First-principles data

orthorhombic FrRb4H5(100) surface [Immm, orthorhombic], d_slab = 4.2 Å; HSE06; calculated min. direct gap 3.295 eV
tetragonal BaO2; HSE06; calculated min. direct gap 3.797 eV
Mg2ZrS3O [Cm]; TM; calculated min. direct gap 2.329 eV
CdMg4S4Se [I-4m2]; PBEsol; calculated min. direct gap 2.474 eV
rhombohedral NaBe4As3 [R-3m, rhombohedral]; r2SCANh; calculated min. direct gap 2.534 eV
SrPtH4 [Immm]; HSE06; calculated min. direct gap 2.945 eV; directionally averaged hole effective mass (harmonic mean) 0.576 m_e
rhombohedral PbSrPBr [R3m, rhombohedral]; DSH; calculated min. direct gap 2.225 eV
monoclinic KSbSe2 [C2/c, monoclinic]; DSH; calculated min. direct gap 2.377 eV
orthorhombic ZnSiP2 [Aem2, orthorhombic]; evGW0@r2SCAN; calculated min. direct gap 1.005 eV [measured: ZnSiP2 (I-42d): smallest direct gap 3.03 eV (80 K, thermoreflection)]
In2Ga2AlAs5 [Imm2]; GW (G0W0@HSE06); calculated min. direct gap 1.355 eV
rhombohedral LuAlH6 [R-3m, rhombohedral], at a pressure of 2 GPa; DD-r2SCANH; calculated min. direct gap 4.071 eV
trigonal ZrHfS3Se [P3m1, trigonal]; HSE06; calculated min. direct gap 1.862 eV; directionally averaged hole effective mass (harmonic mean) 0.321 m_e
BaNiO3 [P63mc], +2.25% biaxial strain in the (0001) plane; HSE06; calculated min. direct gap 3.156 eV
HfZr2SSe5 [P3m1]; HSE06+D3(BJ); calculated min. direct gap 1.825 eV; directionally averaged hole effective mass (harmonic mean) 0.281 m_e
orthorhombic In4AlP3Sb2 [Imm2, orthorhombic]; HSE06; calculated min. direct gap 0.698 eV
monoclinic BaSrIn4O8 [Pm, monoclinic], at a pressure of 8 GPa; optB88-vdW; calculated min. direct gap 2.490 eV